DFT results

crystal; symmetry; functional; average volume per atom [Å³ per atom]
La2Co4SbAs3; Amm2; DFT (r2SCAN); 18.0
ZnMnSe2; No. 122; DFT (r2SCAN); 23.8
Ta3Al5; Cmmm; GAM; 16.0
Ni3Cu7; No. 12; DFT (r2SCAN); 11.1